cubic Os7Sc4Ge6 (space group Im-3m) by r²SCAN (remark: the magnetic order is undecided) → magnetic moment per atom 0.09 μ_B/atom
tetragonal Al2CuRhLa (space group P4/nmm) by r²SCAN → unscreened free-electron (Drude) plasma energy 3.94 eV, lowest unscreened intraband plasma energy over electric-field directions 3.43 eV, lowest plasmon frequency 13.19 eV, plasmonic figure of merit −ε′/ε″ at 633 nm 0.34, total solar absorptance of an opaque surface 38 %, visible light transmittance of a 10 nm film 27 %
trigonal GaHgNaF6 (space group P-31c) by r²SCAN shifted to the HSE06 gap → ordinary index n_o at 589 nm (E ⊥ c) 1.54, refractive index n_c at 589 nm 1.49
hexagonal SrTe (space group P63/mmc) by PET-OMAD-S+D3(BJ) (machine-learned potential) → orientation-averaged phonon thermal conductivity at room temperature 5.612 W m⁻¹ K⁻¹, lattice contribution to the thermal conductivity normal to the c axis at room temperature 4.703 W m⁻¹ K⁻¹, lattice thermal conductivity in the c direction at room temperature 7.430 W m⁻¹ K⁻¹, κ_l,avg (300 K, no isotope scattering) 5.719 W m⁻¹ K⁻¹